rigid-ion Morse (force field) run on Ba3Ti2O7 (Fmm2) (remark: doubtful) finished: cell volume V (48 atoms) = 685.5 Å³
SevenNet-0+D3(BJ) (machine-learned potential) run on C2H4O2SSe (Pc, monoclinic) finished: cell volume V = 239.9 Å³, number of atoms in the cell = 20, volume per atom = 12.00 Å³